Simulation summary

cubic SnGe7 in P-43m, #215
functional: DFT (PBE)
unit cell volume: 203.4 Å³
number of atoms in the cell: 8
volume per atom: 25.42 Å³

tetragonal Mg3Ag4 in I4/mmm, #139
functional: DFT (r2SCAN)
unit cell volume: 250.3 Å³
number of atoms in the cell: 14

trigonal Pb3SnHg2Te6 in P3m1, #156
functional: DFT (PBEsol)
unit cell volume (12 atoms): 370.0 Å³
volume per atom: 30.83 Å³

trigonal GeSi2C3 in P3m1, #156
functional: r2SCAN+D3(BJ)
unit cell volume (Z = 1): 64.84 Å³

Ca3Cr2O7 in I4/mmm
functional: DFT (PBEsol)
remark: not the ground state
unit cell volume: 263.8 Å³
number of atoms in the cell: 24
volume per atom: 10.99 Å³

Li5Nb3O6F3 in P-62m
functional: DFT (r2SCAN)
unit cell volume (Z = 1): 169.7 Å³

CsCrP2Se6S in C2
functional: r2SCAN+rVV10
unit cell volume (Z = 2): 610.3 Å³

EuIn2Al2 in Imm2
functional: DFT (PBE)
unit cell volume (10 atoms): 249.3 Å³
volume per atom: 24.93 Å³

cubic TaRu3B in Pm-3m, #221
functional: DFT (LDA)
unit cell volume: 63.92 Å³
number of formula units Z: 1

orthorhombic CsVO(OH)2 in Cmcm, #63
functional: r2SCAN+U+rVV10
unit cell volume (28 atoms): 347.8 Å³
volume per atom: 12.42 Å³

tetragonal Ca4BiSe2I in I4/mmm, #139
functional: hybrid DFT (HSE06)
unit cell volume: 487.7 Å³
number of formula units Z: 2

rhombohedral LaAlSe3 in R-3c, #167
functional: PBEsol+D3
unit cell volume (hexagonal axes): 703.5 Å³
number of atoms in the cell: 30